1. C<sub>12</sub>H<sub>24</sub>P<sub>2</sub>Te<sub>2</sub> in P-1, no. 2: r²SCAN+D3(BJ) (remark: doubtful: the cells may differ in a second way, such as a distortion that only some of them made, so their differences needn't come from the stated change) volume of the conventional unit cell 399.9 Å³, number of atoms in the cell 40
2. Ta<sub>3</sub>Mo<sub>4</sub> in R3m, no. 160: MACE-MPA-0 (machine-learned potential) volume of the conventional unit cell (hexagonal axes) 350.2 Å³, number of atoms in the cell 21
3. Bi<sub>3</sub>InSe<sub>6</sub> in Cmc2<sub>1</sub>, no. 36: r²SCAN+D3(BJ)-ATM unit cell volume (40 atoms) 1144 Å³
4. ZnMn<sub>3</sub>Te<sub>4</sub> in P-3m1, no. 164: GGA-PBEsol cell volume (Z = 1) 170.5 Å³
5. FeCoNi6 in R-3m: PET-OMat-S (machine-learned potential) cell volume V (hexagonal axes, Z = 3) 264.4 Å³
6. Ti<sub>2</sub>SiGe<sub>3</sub> in Cm, no. 8: PET-OMAD-S (machine-learned potential) unit cell volume 182.1 Å³, number of formula units Z 2
7. MnInAl<sub>2</sub> in P4/nmm, no. 129: r²SCAN volume of the unit cell (Z = 18) 1259 Å³, volume per atom 17.48 Å³
8. HfZrCTe in P-6m2, no. 187: r²SCAN unit cell volume 143.2 Å³, number of formula units Z 2
9. Nb<sub>5</sub>C<sub>2</sub>N<sub>3</sub> in R-3m, no. 166: r²SCAN unit cell volume (hexagonal axes, 30 atoms) 329.4 Å³
10. Ru<sub>3</sub>Au<sub>5</sub> in Pmmn, no. 59: r²SCAN unit cell volume 770.4 Å³, number of formula units Z 6
11. Rb<sub>2</sub>Hg<sub>2</sub>ZnSnSb<sub>4</sub> in P2<sub>1</sub>2<sub>1</sub>2, no. 18: HSE unit-cell volume (20 atoms) 753.4 Å³
12. elemental chlorine in Cmce, no. 64: r²SCAN+D3(BJ) (remark: doubtful) volume of the conventional unit cell 208.0 Å³, number of atoms in the cell 8
13. CsAcTeSe in R3m, no. 160: r²SCAN+D4 volume of the unit cell (hexagonal axes, Z = 3) 507.5 Å³
14. CaAs<sub>2</sub>P in P-1, no. 2: r²SCAN+rVV10 unit-cell volume 176.2 Å³, number of formula units Z 2
15. NiAg6Au17 in Immm: r²SCAN unit cell volume 823.7 Å³, number of formula units Z 2, volume per atom 17.16 Å³
16. BiAl(BO3)2 in P-31c: r²SCAN volume of the unit cell (Z = 2) 204.4 Å³
17. SrMnCuAs<sub>2</sub> in I-4m2, no. 119: r²SCAN unit-cell volume (Z = 2) 205.9 Å³
18. Cr8N in P42/mnm: HISS unit cell volume 188.6 Å³, number of formula units Z 2, volume per atom 10.48 Å³
19. NdNi9Au2 in R-3m: GGA-PBE cell volume (hexagonal axes, Z = 3) 485.3 Å³, volume per atom 13.48 Å³
20. MgCuZn in Imma, no. 74: GGA-PBEsol conventional cell volume 176.8 Å³, number of formula units Z 4
21. ZrHf2S in Cmcm: BEEF-vdW unit cell volume 307.1 Å³, number of formula units Z 4
22. Ti<sub>2</sub>AgC in P6<sub>3</sub>/mmc, no. 194: r²SCAN unit-cell volume 112.9 Å³, number of formula units Z 2
23. SnZrF<sub>6</sub> in R-3, no. 148: PET-OMAD-S (machine-learned potential) unit-cell volume (hexagonal axes, 24 atoms) 509.7 Å³, volume per atom 21.24 Å³
24. Cs<sub>2</sub>FCl in P4/mbm, no. 127: LDA cell volume 227.6 Å³, number of formula units Z 2